Formula; Symmetry; Theory; Result
monoclinic SiH2Br6; C2/c, #15; r2SCAN+rVV10; "NN H–Br separation 1.46 Å; NN Si–Br separation 2.20 Å"
ScHf3Zn8; P3m1; r2SCAN; "minimum Zn–Zn interatomic distance 2.52 Å; NN Hf–Zn separation 2.97 Å; NN Sc–Zn separation 3.02 Å"
Ta2Cr3B4; P21/c; r2SCAN; "minimum B–B interatomic distance 1.86 Å; NN Cr–B separation 2.15 Å; NN Ta–B separation 2.35 Å"
tetragonal PdLaPO; P4/nmm, #129; r2SCAN; "NN La–O separation 2.39 Å; NN Pd–P separation 2.40 Å"
monoclinic Fe11Mo6C5; C2/m, #12; r2SCAN; "NN Fe–C separation 1.95 Å; NN Mo–C separation 2.09 Å; minimum Fe–Fe interatomic distance 2.44 Å"
Ta2IrGa3; P63/mmc; r2SCAN; "minimum Ga–Ga interatomic distance 2.47 Å; NN Ir–Ga separation 2.52 Å; minimum Ta–Ta interatomic distance 2.86 Å"
tetragonal Ti2Mn2O5Br2; I4/mmm, #139; r2SCAN+U+rVV10; "NN Ti–O separation 1.80 Å; NN Mn–O separation 2.25 Å; NN Mn–Br separation 2.94 Å"
tetragonal Cu2ZrSc3; P4/mmm, #123; r2SCAN; "NN Sc–Cu separation 2.80 Å; minimum Zr–Zr interatomic distance 3.23 Å"